AsNa3 in P6_3/mmc by WC → unit cell volume 200.9 Å³, number of atoms in the cell 8
phenakite-type BeN4P2 by DFT (r2SCAN) → unit cell volume (hexagonal axes) 1167 Å³, number of formula units Z 18, volume per atom 9.260 Å³
HfMo2Si4Zr3 in Amm2 by DFT (PBEsol) → unit cell volume 332.7 Å³, number of atoms in the cell 20
LiMgRbSe2 in I-4m2 by r2SCAN+D3(BJ)-ATM → unit cell volume (10 atoms) 256.5 Å³